First-principles data

compound  space group  theory  remark  formation energy per atom [eV atom⁻¹]
orthorhombic Ti₃MnAu₈  Immm  PBEsol  doubtful: it relaxed to a cell whose proportions differ from the given one's by over 8%  -0.4
orthorhombic Cs₂LiNbTe₄  Fddd  r²SCAN+rVV10  -  -1.0